When LaOsO₄ (P2/c) is calculated with r2SCAN meta-GGA, the cell volume (Z = 2) is 163.7 Å³ and the volume per atom is 13.64 Å³. When CaIrPtSi2 (P4/nmm) is calculated with SevenNet-0 (machine-learned potential), the conventional cell volume is 172.6 Å³ and the number of atoms in the cell is 10. When A15 Ti₃Ir (Pm3̄n) is calculated with revPBE, the volume of the unit cell is 128.2 Å³, the number of atoms in the cell is 8 and the volume per atom is 16.03 Å³. We ran DFT-LDA on Rb₂AuCuSe₂ (C2/m) and found that its unit cell volume (Z = 2) is 376.8 Å³ and its volume per atom is 31.40 Å³. When Pt3Ni3Zn2 (Pmmm) is calculated with DFT (PBEsol), the cell volume V is 102.7 Å³, the number of atoms in the cell is 8 and the volume per atom is 12.83 Å³. When SrGeN₂ (P4/nmm) is calculated with DFT (PBE), the volume of the conventional unit cell is 115.2 Å³ and the number of formula units Z is 2. We ran r2SCAN meta-GGA on MgZrNiPt (F4̄3m) and found that its cell volume (Z = 4) is 259.7 Å³. We ran HSE06 hybrid DFT on Ta2W2Ru (I4/mmm) and found that its unit-cell volume (10 atoms) is 161.4 Å³ and its volume per atom is 16.14 Å³. We ran PET-MAD-S 1.6 (machine-learned potential) on YScInN₃ (P3m1) and found that its unit cell volume (6 atoms) is 76.84 Å³. We ran r2SCAN meta-GGA on RbZn₂(BO₃)Cl₂ (R32) and found that its unit cell volume (hexagonal axes, 27 atoms) is 586.2 Å³ and its volume per atom is 21.71 Å³. When Y₂FeCo₃B₄ (C222) is calculated with DFT (PBEsol), the unit cell volume is 231.0 Å³, the number of formula units Z is 2 and the volume per atom is 11.55 Å³. When Sr₄MnCuO₆ (C2/m) is calculated with r2SCAN+rVV10, the volume of the unit cell is 346.3 Å³ and the number of formula units Z is 2. We ran DFT (PBEsol) on FeSi-type PtAl and found that its unit cell volume is 115.4 Å³ and its number of formula units Z is 4. We ran PBE+D3(BJ) on Ga4TeSe3 (P2/m) and found that its volume of the unit cell (16 atoms) is 414.7 Å³ and its volume per atom is 25.92 Å³. We ran PET-OMAD-S+D3(BJ) (machine-learned potential) on 2H-tungsten diselenide and found that its volume of the unit cell (6 atoms) is 112.9 Å³. We ran r2SCAN+U on CuCd₄O₅ (P1̄) and found that its cell volume V (Z = 1) is 124.2 Å³ and its volume per atom is 12.42 Å³. We ran DFT (PBE) on Li₂YGa (Pmma) and found that its unit cell volume (8 atoms) is 170.6 Å³. When Ta₃SbO₁₀ (P4mm) is calculated with DFT (PBEsol), the unit cell volume is 262.2 Å³ and the number of formula units Z is 1. When Cs₈N₂BrCl (F4̄3m) is calculated with DFT (PBEsol), the unit cell volume (48 atoms) is 3067 Å³. We ran r2SCAN meta-GGA on YNiCu₄ (P6̄m2) and found that its unit cell volume (Z = 1) is 85.14 Å³. When Ba₅RhAu₂ (Pbam) is calculated with r2SCAN meta-GGA, the unit cell volume is 596.4 Å³ and the number of atoms in the cell is 16. When alpha-arsenic telluride is calculated with r2SCAN+D3(BJ), the volume of the conventional unit cell (Z = 4) is 580.2 Å³. We ran mBEEF on TlMgZnBO₃Br₂ (R3) and found that its cell volume V (hexagonal axes, Z = 3) is 638.0 Å³ and its volume per atom is 23.63 Å³. We ran r2SCAN+rVV10 on scheelite-type yttrium orthovanadate and found that its volume of the conventional unit cell (24 atoms) is 280.6 Å³ and its volume per atom is 11.69 Å³. When rhombohedral barium titanate (R3m) is calculated with OFR2, the volume of the conventional unit cell (hexagonal axes) is 191.2 Å³ and the number of atoms in the cell is 15. We ran r2SCAN+rVV10 on Cs₅SbO₄F₂ (Amm2) and found that its volume of the unit cell is 620.6 Å³ and its number of atoms in the cell is 24. When Rh₂GaB₂ (I4/mmm) is calculated with r2SCAN meta-GGA, the unit cell volume (Z = 2) is 110.7 Å³. We ran DFT (PBEsol) on Ta6MoW4Cu (Imm2) and found that its volume of the unit cell (Z = 2) is 390.0 Å³. When cubic perovskite CaNiH₃ is calculated with r2SCAN meta-GGA, the unit-cell volume (5 atoms) is 42.85 Å³. When IrO(OH) (Pmn2₁) is calculated with r2SCAN+D4, the volume of the unit cell (Z = 2) is 67.12 Å³. When lanthanum tungsten nitride (Pmc2₁) is calculated with PET-MAD-S 1.6 (machine-learned potential), the unit-cell volume is 130.4 Å³ and the number of formula units Z is 2. We ran B3LYP on MnGa₄ (Im3̄m) and found that its cell volume V is 186.8 Å³, its number of atoms in the cell is 10 and its volume per atom is 18.68 Å³.